With optB86b-vdW, we obtain for Ag4CuAl5 (P-6m2, no. 187) a conventional cell volume of 159.9 Å³ and a number of atoms in the cell of 10.
With r2SCAN, we obtain for defect chalcopyrite ZnGa2Se4 a unit cell volume (Z = 2) of 338.4 Å³ and a volume per atom of 24.17 Å³.
With PBEsol, we obtain for ZrTiSi4 (Amm2) a volume of the conventional unit cell of 182.4 Å³ and a number of formula units Z of 2.
With LDA, we obtain for B2 TiNi (Pm-3m) a conventional cell volume (2 atoms) of 25.37 Å³.
With PBEsol, we obtain for Ba3LaTa3O12 (R3m, no. 160) a unit cell volume (hexagonal axes, 57 atoms) of 785.5 Å³.
Calculations on CoNiPt (I4mm, no. 107) with r2SCAN yield a unit cell volume (6 atoms) of 74.52 Å³.
Calculations on Y4RuNi3 (I4/mmm, no. 139) with PBEsol yield a unit cell volume of 596.5 Å³, a number of formula units Z of 4 and a volume per atom of 18.64 Å³.
With HSE06, we obtain for Ba4O3 (P-43m, no. 215) a cell volume V (7 atoms) of 221.4 Å³.
Calculations on Ac3Os (Fddd, no. 70) with r2SCAN yield a unit-cell volume of 2678 Å³ and a number of formula units Z of 16.
With revPBE+D3(BJ), we obtain for NaInSe2 (R-3m, no. 166) a unit-cell volume (hexagonal axes, Z = 3) of 283.2 Å³.
Calculations on LiTlCl3 (Fm-3m) with rSCAN yield a volume of the conventional unit cell of 1342 Å³ and a number of formula units Z of 8.
With HSE06, we obtain for HfS (P63/mmc) a unit cell volume (Z = 2) of 67.37 Å³.
With r2SCAN, we obtain for MgHf4TiNi6 (Imm2, no. 44) a unit-cell volume of 363.6 Å³, a number of atoms in the cell of 24 and a volume per atom of 15.15 Å³.
Calculations on CoNi3Ge2 (P4mm) with r2SCAN yield a unit-cell volume (Z = 1) of 71.61 Å³.
Calculations on Fe2Au (P4/nmm) with r2SCAN yield a volume of the conventional unit cell (Z = 2) of 83.28 Å³.
Calculations on Gd2Ni2O5 (P4/mmm, no. 123) with HSE06 yield a cell volume (9 atoms) of 104.0 Å³.